Simulation summary

compound; space group; theory; result
CaMgN4Si2; I-4; AFQMC; atomization energy per atom 5.360 eV per atom
As2BaSr2; P-3m1; AFQMC; atomization energy per atom 3.468 eV per atom
I2NpTe2; C2/m; r2SCAN+rVV10; "atomization energy per atom 3.48 eV per atom; crystallographic density D_x 6.17 g cm⁻³; ΔH_f (incl. SOC) -0.870 eV per atom"
Ce5Ga2Ge; I4/mcm; DFT (r2SCAN); atomization energy per atom 4.25 eV per atom